DFT results

At the r2SCAN+rVV10 level, the (100) surface of InAlSb2 (P-4m2) (ending in AlSb over InSb, from the bulk band edges) shows an E_vac − E_VBM of 4.90 eV.
At the DFT-HSE06 level, the (0001) surface of Cs3Zr7BCl20 (R-3c) (ending in Cl over ZrCl7 (out of ZrCl12) and 3 Zr, from the bulk band edges) shows an E_vac − E_VBM of 6.08 eV.
At the HISS level, an ultrathin sheet of InCrS3 shows an E_vac − E_VBM of 7.28 eV.
According to HISS, the (11-20) surface plane of Li3CuCl4 (R3m) (5.7-Å-thick slab) has an E_vac − E_VBM of 7.00 eV.
At the DFT-HSE06 level, the (0001) surface of SbSiTe3 (R-3) (ending in 3 Te over Si, from the bulk band edges) shows an E_vac − E_VBM of 4.84 eV.
According to DFT-r2SCAN, the (010) surface plane of Ba9Pb16Zr6Ti2O25Se2S14 (Fmm2) has an E_vac − E_VBM of 4.17 eV.
According to TASK, the (100) surface of SrCaGe (P4/nmm) (12.2 Å film) has an E_vac − E_VBM of 2.47 eV.
At the DFT (LDA) level, an ultrathin sheet of NbSe2Cl2 (uniaxial strain ε_yy = -2%, y in-plane and ⊥ shortest lattice vector) shows an E_vac − E_VBM of 5.50 eV.
At the DFT-r2SCAN level, the (100) surface plane of zircon-type scandium arsenate (I4_1/amd) shows an E_vac − E_VBM of 8.03 eV.
According to DFT-HSE06, the (110) surface plane of MgHg2SSe2 (Cmc2_1) (12.6-Å-thick slab) has an E_vac − E_VBM of 6.17 eV.
At the DFT-HSE06 level, the (110) surface plane of BaMn2Si2O7 (C2/c) (O-terminated, with O and O beneath, from the bulk band edges) shows an E_vac − E_VBM of 6.04 eV.
At the r2SCAN+rVV10 level, the (001) surface of Bi2Se3 (C2/m) (ending in 2 Se over Bi, from the bulk band edges) shows an E_vac − E_VBM of 5.84 eV.
According to r2SCAN+rVV10, the (010) surface plane of C6H5Br3Se (C2/c) (terminated by half a plane of Br, with 2 Se beneath, from the bulk band edges) has an E_vac − E_VBM of 6.66 eV.
At the DFT-r2SCAN level, the (11-2) surface plane of KOH (potassium hydroxide) (P2_1/c) (H-terminated, with O beneath, from the bulk band edges) shows an E_vac − E_VBM of 4.41 eV.
According to r2SCAN+U, the (20-1) surface plane of SrNi2(PO4)2·2H2O (C2/m) (terminated by half a plane of SrNi2, with 2 O beneath, from the bulk band edges) has an E_vac − E_VBM of 5.80 eV.
According to r2SCAN+rVV10, the (010) surface of CaBi2F12 (P-1) (ending in 2 F over Bi, 4 F and Ca, from the bulk band edges) has an E_vac − E_VBM of 11.56 eV.
According to DFT-HSE06, the (100) surface plane of WO(PO4) (Pna2_1) (O-terminated, with P beneath, from the bulk band edges) has an E_vac − E_VBM of 7.96 eV.
According to DFT-r2SCAN, the (111) surface plane of cubic hafnium oxide (Fm-3m) has an E_vac − E_VBM of 7.15 eV.
At the DFT-r2SCAN level, the (10-11) surface plane of LiMg2RuH7 (P6_3/mmc) (terminated by H (out of MgH2), with MgH (out of MgH2), Li (out of LiMgH3) and 2 H beneath, from the bulk band edges) shows an E_vac − E_VBM of 5.36 eV.
According to DFT-HSE06, the (010) surface of C28H22CuN8O6 (P-1) (ending in H over O (out of CHO), H, half a plane of H, H, 2 N, C, CH (out of CHO) and O, from the bulk band edges) has an E_vac − E_VBM of 6.05 eV.
At the r2SCAN+rVV10 level, the (100) surface plane of Ag2NOF7 (P2_1) shows an E_vac − E_VBM of 8.78 eV.
At the r2SCAN+rVV10 level, the (110) surface of Ag2ZnI4 (Pmn21) (ending in I over AgI, from the bulk band edges) shows an E_vac − E_VBM of 6.13 eV.
At the DFT-HSE06 level, the (010) surface of Ca2CoWO6 (P21/c) (ending in O over O, from the bulk band edges) shows an E_vac − E_VBM of 6.81 eV.
According to DFT-r2SCAN, the (101) surface of CrCoSi (Pnma) (ending in CrSi over Cr, from the bulk band edges) has an E_vac − E_VBM of 4.42 eV.